DFT results

Free holes in YRhTe (space group #216) was studied in r2SCAN with spin–orbit coupling (remark: The undoped crystal's own electrons and holes change the coefficient by 10 μV/K or more up to 10¹⁹ per cm³ at 900 K, and the second set's often at heavier doping and lower temperature too. Those values hang on the gap, and on giving electrons and holes the same relaxation time. r2SCAN usually makes a gap too narrow. HSE06 gives these bands a gap of 0.79 eV), where its peak relaxation-time-normalized power factor at room temperature equals 5.3 ×10¹⁰ W/(m K² s), its peak relaxation-time-normalized power factor at 600 K equals 20 ×10¹⁰ W/(m K² s) and its peak relaxation-time-normalized power factor at 900 K equals 41 ×10¹⁰ W/(m K² s).